Simulation summary

CeOsP2 [R-3m, No. 166]; r²SCAN; calculated least direct gap: 0.44 eV; calculated band gap with spin-orbit coupling: 0.21 eV
Sn3Se [Pmm2, No. 25]; r2SCAN+rVV10; density: 6.61 g/cm³
CaCu6Ga6 [Immm, No. 71]; r²SCAN; permittivity at 633 nm (ε1): -9.8; permittivity at 633 nm (ε2): 27
KMgCl3 [Pnma, No. 62]; HSE; calculated least direct gap: 6.13 eV; calculated band gap with spin-orbit coupling: 6.12 eV
MgB2C2 [Cmce, No. 64], B antisite on the C site, site 8f at 0 0.08 0.77, in the growth that favours it most; r2SCAN with HSE06 band edges (remark: further charges may be stable); formation energy with Fermi level in mid gap: 1.78 eV
Mn8Si [Fmm2]; r²SCAN; field gradient Vzz (Si): -0.61 ×10²¹ V/m²; field gradient's asymmetry (Si): 0.88
LiCaVF6 [P312, No. 149]; r2SCAN+U; rms displacement at 298 K (Li, c): 0.148 Å; rms displacement at 298 K (Li, perpendicular to c): 0.115 Å; rms displacement at 298 K (Ca, c): 0.083 Å; rms displacement at 298 K (Ca, perpendicular to c): 0.096 Å; rms displacement at 298 K (V, c): 0.090 Å; rms displacement at 298 K (V, perpendicular to c): 0.081 Å
non-crystalline 61.9Al2O3–21P2O5–7.6K2O–9.5CaO (mol%); r2SCAN with HSE06's shift (remark: a learned potential made the glass); calculated Tauc gap: 6.156 eV; refractive index at 633 nm: 1.587
scheelite-type ScVO4, (001)-oriented surface, 10.6 Å film; HSE; surface electron affinity: 4.8 eV
Y2AlSi2 [Immm, No. 71]; r²SCAN (remark: doubtful: two programs disagree under PBEsol); mean distance from the Al site to its 4 nearest neighbours: 2.625 Å
LiBa4Ga5Se12 [P-421c, No. 114]; PBE0; calculated band gap: 3.5 eV
SrRuTaO6 [P312, No. 149]; r²SCAN; nearest neighbours (Ru–O): 1.95 Å; nearest neighbours (Ta–O): 1.99 Å; nearest neighbours (Sr–O): 2.54 Å
WCl6 [P-31m, No. 162]; DFT-LDA; calculated smallest direct gap: 1.553 eV
MgGaSiN3 [Cc, No. 9], +1% biaxial strain in the (001) plane; GGA-PBEsol; hole mass (harmonic mean over directions): 1.307 m_e; energy relative to the unstrained cell: 2.528 meV/atom; mean in-plane stress, positive in tension: 3.810 GPa
Ti6VO12 [P-1]; r2SCAN+U; electrons per atom (filled shells, Ti 3d): 2.0; band centre from the valence band top (filled shells, Ti 3d): -4.72 eV; electrons per atom (filled shells, V 3d): 3.1; band centre from the valence band top (filled shells, V 3d): -3.11 eV; electrons per atom (filled shells, O 2p): 5.0; band centre from the valence band top (filled shells, O 2p): -5.24 eV
YZr8 [I4/mmm]; r²SCAN; shear modulus: 28.0 GPa; Young's modulus: 74.8 GPa; Poisson ratio: 0.34; density: 6.26 g/cm³; hydrostatic bulk modulus: 76.2 GPa; universal anisotropy index: 1.5